When orthorhombic PtTa(001) surface (Pmma) (10.0 Å film) is calculated with DFT (r2SCAN), the electronic density of states near the Fermi level (within about 0.2 eV) is 0.865 states/eV per atom. We ran HISS on a (001) film of Sc5Si2Te2 (about 11 Å thick (on the ordered crystal's own axes), with Y for the outermost Sc) and found that its electronic density of states near the Fermi level (within about 0.2 eV) is 0.597 states/eV per atom. When FeNi7 (Fm-3m) is calculated with hybrid DFT (HSE06) (remark: doubtful: the cell isn't fully relaxed), the electronic density of states near the Fermi level (within about 0.2 eV) is 0.324 states/eV per atom, the spin polarisation in the vicinity of the Fermi level is -26.20 % and the largest single-site spin moment (m_max) is 3.454 μB. When tetragonal ZrMg (P4/nmm) is calculated with SCAN+rVV10, the electronic density of states near the Fermi level (within about 0.2 eV) is 0.601 states/eV per atom and the mean magnitude of the group velocity on the Fermi surface is 4.450 10⁵ m/s. We ran hybrid DFT (HSE06) on SrMg2Hg6 (Immm) (+2.4% biaxial strain in the (001) plane) and found that its electronic density of states near the Fermi level (within about 0.2 eV) is 0.302 states/eV per atom and its average in-plane stress (tensile positive) is 1.272 GPa. When hexagonal PtTiSi (P6_3mc) is calculated with r2SCAN+rVV10, the electronic density of states near the Fermi level (within about 0.2 eV) is 0.314 states/eV per atom and the energy relative to the Pnma phase is 78.62 meV/atom. We ran DFT (PBEsol) on cubic PtIrScMg (F-43m) (remark: doubtful) and found that its electronic density of states near the Fermi level (within about 0.2 eV) is 0.326 states/eV per atom. We ran hybrid DFT (HSE06) on orthorhombic PdIrSi2 (Pmc2_1) and found that its electronic density of states near the Fermi level (within about 0.2 eV) is 0.140 states/eV per atom. When IrPtCuAl3 (Pmm2) is calculated with optB88-vdW, the electronic density of states near the Fermi level (within about 0.2 eV) is 0.498 states/eV per atom. We ran DFT (r2SCAN) on tetragonal RuHfSc4(110) surface (P4/mmm) (9.0 Å film) and found that its electronic density of states near the Fermi level (within about 0.2 eV) is 1.157 states/eV per atom. We ran HISS+SOC on Zn2In2GaGe (P1) (-1.6% biaxial strain in the (001) plane) and found that its electronic density of states near the Fermi level (within about 0.2 eV) is 0.298 states/eV per atom. When TaNb4N5 (P-6m2) is calculated with hybrid DFT (HSE06), the electronic density of states near the Fermi level (within about 0.2 eV) is 0.027 states/eV per atom, the VRH shear modulus G is 257.1 GPa, the isotropic Young's modulus in the Voigt–Reuss–Hill (VRH) scheme is 621.9 GPa, the elastic tensor component C11 is 668.8 GPa, the elastic tensor component C12 is 216.1 GPa and the elastic tensor component C13 is 141.2 GPa.